cubic double perovskite Sr2CrSbO6 by r²SCAN + spin-orbit coupling → magnetic anisotropy constant -0.011 MJ/m³, magnetic anisotropy energy -0.0083 meV per magnetic atom